DFT results

compound	symmetry	theory	result
NaPdF6	No. 148	r2SCAN	volume of the unit cell (hexagonal axes) 326.2 Å³; number of formula units Z 3; volume per atom 13.59 Å³
LaSn3Se6	No. 11	r2SCAN+rVV10	volume of the unit cell 539.4 Å³; number of formula units Z 2
Li2PtP	No. 216	r2SCAN	volume of the unit cell (16 atoms) 198.4 Å³; volume per atom 12.40 Å³
NiAs-type IrSn	-	HSE06	volume of the unit cell 76.84 Å³; number of formula units Z 2
PdTh2Se4	No. 43	r2SCAN+rVV10	volume of the unit cell (Z = 8) 1424 Å³
Mg4P2Te	Fd-3m	r2SCAN	volume of the unit cell 1385 Å³; number of formula units Z 8
NiAs-type TiSe	P63/mmc	r2SCAN	volume of the unit cell (Z = 2) 68.75 Å³; volume per atom 17.19 Å³
β-MoSi2	P6222	PET-OMat-S+D3(BJ) (machine-learned potential)	volume of the unit cell (9 atoms) 117.6 Å³; volume per atom 13.07 Å³
Ni5Zn2Ge	No. 25	r2SCAN	volume of the unit cell (8 atoms) 90.80 Å³
copper disulfide	No. 58	r2SCAN	volume of the unit cell 98.10 Å³; number of atoms in the cell 6
zinc silicon nitride	No. 160	PET-MAD-S 1.6+D3(BJ) (machine-learned potential)	volume of the unit cell (hexagonal axes) 123.8 Å³; number of atoms in the cell 12; volume per atom 10.32 Å³
KNaLiVTe4	No. 82	r2SCAN	volume of the unit cell 553.4 Å³; number of formula units Z 2
BaAg4Sb2	No. 136	MACE-MPA-0 (machine-learned potential)	volume of the unit cell (Z = 2) 349.7 Å³; volume per atom 24.98 Å³
Hf2TeSH2Br2	Pm	HSE06+D3	volume of the unit cell 156.9 Å³; number of atoms in the cell 8
carbon diselenide	No. 136	r2SCAN+D3(BJ)	volume of the unit cell (6 atoms) 184.5 Å³
Fe2MoAl	No. 225	r2SCAN	volume of the unit cell 207.5 Å³; number of formula units Z 4